TiPt₃ in I4/mmm was studied in HSE06, where its lowest zone-center optical phonon frequency (negative if imaginary) equals 103.3 1/cm.
Within r²SCAN+rVV10, ThNi₂(101̄1)/Sr₃P₄(010) is found to have a closest atomic contact across the interface of 2.15 Å and a dipole-induced potential shift at the interface of 0.266 eV.
CuFeCoSnGe in Pmma (spins up-down-up-down) was studied in r²SCAN, where its maximum atom-resolved spin moment equals 2.404 μB.
The (100) surface of FeCo5Ni2 in I4/mmm (8.7 Å film) was studied in r²SCAN+rVV10, where its work function Φ equals 4.56 eV.